Simulation summary

According to r²SCAN, Ti4C3N in R-3m, #166 has a bulk modulus B of 271 GPa.

At the HSE06 with spin–orbit coupling level, holes in defect chalcopyrite Ga2HgSe4 in I-4, #82 shows a (PF/τ)_max (300 K) of 9.7 ×10¹⁰ W/(m K² s), a (PF/τ)_max (600 K) of 30 ×10¹⁰ W/(m K² s) and a (PF/τ)_max (900 K) of 47 ×10¹⁰ W/(m K² s).

At the r²SCAN level, Ra2LuIrO6 in Fm-3m shows a magnitude of the spin contribution to the iridium magnetic moment in the presence of SOC of 0.75 Bohr magnetons and a total ms (with SOC) of 1.81 μB per formula unit.

At the r²SCAN+DMFT at 600 K with a fixed double counting level, Fe7Al in I4/mmm shows a smaller of the magnetic-ion shares of the valence and conduction band edge states in DMFT, taken as 0 when no gap exists or a wide band sets it of 0.00 %.

At the r²SCAN level, BeKCsH4 in Cmcm, #63 shows an energy offset between the first and second valence bands of 0.16 eV.

According to LDA, an atomically thin sheet of Mo3W2Se10 has a valence band maximum below the vacuum level of 5.64 eV.

At the HSE level, AcSb in Fm-3m, #225 shows a theoretical minimum direct band gap of 0.63 eV and a theoretical band-gap energy (incl. SOC) of 0.00 eV.

At the r²SCAN level, CsPdS2O8 in P-1, #2 shows a heat of formation of -1.35 eV per atom.

According to r²SCAN, AgZrY2 in P4/mmm, #123 has an Y–Ag nearest-neighbor distance of 3.15 angstrom and an Y–Zr nearest-neighbor distance of 3.36 angstrom.

According to rev-vdW-DF2, CuSiO3 in Pmma, #51 (ε_biax = -0.8% in the (001) plane) (remark: not the ground state) has a largest atomic spin magnetic moment of 0.633 Bohr magnetons, a strain-induced change in total energy of 0.875 meV per atom and a mean biaxial stress (tension positive) of -1.375 GPa.

According to r²SCAN+rVV10, Ag2Sb3Te3Se2 in I4/mmm has an imaginary part of the interband dielectric function at 0.5 eV of 48, an imaginary part of the interband dielectric function at 0.75 eV of 28, an imaginary part of the interband dielectric function at 1 eV of 22, an imaginary part of the interband dielectric function at 1.25 eV of 20, an imaginary part of the interband dielectric function at 1.5 eV of 17 and an imaginary part of the interband dielectric function at 2 eV of 15.

According to HSE06 with spin–orbit coupling, conduction electrons in GaLaO3 in I4/mcm, #140 has a Seebeck coefficient (1e+18 cm⁻³ doping, 600 K) of -510 uV/K, a Seebeck coefficient (1e+19 cm⁻³ doping, 600 K) of -314 uV/K and a Seebeck coefficient (1e+20 cm⁻³ doping, 600 K) of -136 uV/K.

According to r²SCAN+rVV10, C18H10F8N2O2 in C2/c has an energy above the convex hull of 332 meV per atom, a cohesive energy of 5.12 eV per atom and a mass per unit volume of 1.78 g/cm³.

According to HSE, Sc3As2S in Immm (-2% biaxial strain in the (100) plane) has a theoretical bandgap energy of 0.00 eV.

According to r²SCAN+U, Rb4YPu3O12 in Immm has an average net Bader charge per Rb atom of 0.84 e, an average net Bader charge per Y atom of 2.27 e, an average net Bader charge per Pu atom of 2.65 e and an average net Bader charge per O atom of -1.13 e.

At the r²SCAN level, Sc20O19 in I4/m, #87 shows a N(EF) of 0.41 per eV per atom.

At the HSE06+D3 level, BiSe2 in C2/m, #12 shows a net spin moment of 0.00 μB/atom.

At the r²SCAN level, Li4ZnP2O8 in P2_1/c, #14 shows a conduction-band effective mass of 0.64 m0.

At the r²SCAN+rVV10 level, Bi4In15Sb in P4/mmm, #123 shows a ρλ along the worst axis of 13.5 ×10⁻¹⁶ Ω m².

At the a fit to the RPA's screening (on r²SCAN's bands) level, rock-salt PbTe shows a reciprocal screening length of 1.14 Å⁻¹.

According to r²SCAN, Ti7K7SbTe13 in R3, #146 (remark: the magnetic order is undecided) has a net spin moment of 0.21 μB/atom.

At the r²SCAN level, Au3Pt2 in R-3m, #166 shows an average net Bader charge per Pt atom of -0.03 e and an average net Bader charge per Au atom of 0.02 e.

At the HSE06+D3 level, POCl3 in Pmn21 (at 3 GPa) shows a theoretical smallest direct gap of 6.447 eV and a median photon energy hν for optical transitions of 12.03 eV.

At the HSE level, Mn5Mg4Te3O18 in C2/c, #15 shows a theoretical minimum direct band gap of 2.62 eV and a theoretical band-gap energy (incl. SOC) of 2.62 eV.